First-principles data

Formula; Space group; Method; Result
rhombohedral NbSTe; R3m, rhombohedral; PBE+D3(BJ); "cell volume V (hexagonal axes) 196.9 Å³; number of atoms in the cell 9"
hexagonal Nb5MoC6; P-62m, hexagonal; SevenNet-l3i5 (machine-learned potential); "unit cell volume 140.0 Å³; number of atoms in the cell 12"
orthorhombic NbMoCo; Fddd, orthorhombic; r²SCAN; unit cell volume (48 atoms) 701.3 Å³
rhombohedral In2Ga3As4Sb; R3m, rhombohedral; GFN1-xTB (tight binding); "unit-cell volume (hexagonal axes, 30 atoms) 778.3 Å³; volume per atom 25.94 Å³"
TiCo7; P-6m2; SevenNet-0 (machine-learned potential); "cell volume V 90.04 Å³; number of atoms in the cell 8"
rhombohedral CsICl2; R-3m, rhombohedral; MACE-MPA-0 (machine-learned potential); "conventional cell volume (hexagonal axes) 469.1 Å³; number of atoms in the cell 12"
monoclinic Sn2Cd2SeTe3; Pm, monoclinic; MS0; unit-cell volume (8 atoms) 267.1 Å³
tetragonal TaAuAl; P4/nmm, tetragonal; r2SCAN+SOC; "cell volume 101.8 Å³; number of atoms in the cell 6"
orthorhombic TiNbWAg; Pmmm, orthorhombic; r2SCAN+SOC; "conventional cell volume 66.92 Å³; number of formula units Z 1"
orthorhombic Li4Sm3Ge4; Immm, orthorhombic; r²SCAN; "volume of the conventional unit cell 430.8 Å³; number of atoms in the cell 22; volume per atom 19.58 Å³"
monoclinic RbSnH2; C2, monoclinic; LDA; unit cell volume (16 atoms) 409.5 Å³
trigonal Zn2NCl; P-3m1, trigonal; r2SCAN+D4; "unit cell volume 127.0 Å³; number of atoms in the cell 8; volume per atom 15.88 Å³"
hexagonal EuPt4In2Al2; P6_3/mmc, hexagonal; PBE+U; "unit cell volume 362.5 Å³; number of formula units Z 2; volume per atom 20.14 Å³"
hexagonal YTiSeS; P6_3mc, hexagonal; PBE; "cell volume V 155.6 Å³; number of formula units Z 2"
triclinic C14H22CuN4; P-1, triclinic; r2SCAN+D3(BJ); unit cell volume (Z = 2) 663.9 Å³
orthorhombic AuHgGe8; C222, orthorhombic; AM05; unit-cell volume (20 atoms) 392.5 Å³
tetragonal BaFe8Cd3; I4_1/amd, tetragonal; PBE; "unit cell volume 831.4 Å³; number of formula units Z 4; volume per atom 17.32 Å³"
CuAu-ordered InGaSb2; P-4m2, tetragonal; PW91; "cell volume 131.3 Å³; number of atoms in the cell 4; volume per atom 32.82 Å³"
orthorhombic Co2CuAg; Pmm2, orthorhombic; EAM (force field); "conventional cell volume 52.08 Å³; number of formula units Z 1"
rhombohedral Rb2GaNp3O12; R-3m, rhombohedral; r²SCAN; unit cell volume (hexagonal axes, Z = 3) 918.5 Å³
monoclinic LiCmSiO4; P2_1/c, monoclinic; r²SCAN; "unit cell volume 355.3 Å³; number of atoms in the cell 28; volume per atom 12.69 Å³"
PrScO3; Pnma; r²SCAN; "volume of the unit cell 262.4 Å³; number of formula units Z 4"
Zn5S4Se; Imm2; r²SCAN; "volume of the unit cell 402.9 Å³; number of atoms in the cell 20"
rhombohedral CdHfO3; R-3, rhombohedral; r²SCAN; "volume of the unit cell (hexagonal axes) 394.2 Å³; number of atoms in the cell 30; volume per atom 13.14 Å³"
tetragonal TiNbSb; I4/mmm, tetragonal; PBE; "unit cell volume 236.3 Å³; number of formula units Z 4"
CsInCl2; Cmcm; PET-OMAD-S (machine-learned potential); volume of the unit cell (16 atoms) 542.0 Å³
Ga3PAsSb; P3m1; PET-MAD-S 1.6 (machine-learned potential); "cell volume V (24 atoms) 573.1 Å³; volume per atom 23.88 Å³"
cubic Nb3Ru; Fm-3m, cubic; LDA; "unit-cell volume 254.9 Å³; number of atoms in the cell 16; volume per atom 15.93 Å³"
monoclinic Ba2Sb2O2Te3; C2/m, monoclinic; MACE-MPA-0 (machine-learned potential); "unit cell volume 548.7 Å³; number of atoms in the cell 18"
Li2Y5In9; P4/nmm; r²SCAN; "conventional cell volume (64 atoms) 1570 Å³; volume per atom 24.53 Å³"
BSe; R-3m; optB86b-vdW; unit-cell volume (hexagonal axes, 12 atoms) 195.7 Å³
rhombohedral ScBr3; R-3c, rhombohedral; r²SCAN; unit-cell volume (hexagonal axes, 24 atoms) 700.3 Å³